Crystal & Space group & Theory & Formation enthalpy [eV atom⁻¹] \\
\hline
Ba2SrF6 & Immm, No. 71 & DFT (r2SCAN) & -4.2 \\
Sc2HfSiO7 & Cm, No. 8 & r2SCAN+D3(BJ)-ATM & -3.6 \\